DFT results

At the r2SCAN, from the Fermi surface level, Y2Zn3 [Cmcm] shows an average plasma frequency ωp of 3.93 eV. According to r2SCAN, from the Fermi surface, Ti3ZnB4 [Pmmm] has an average plasma frequency ωp of 2.85 eV.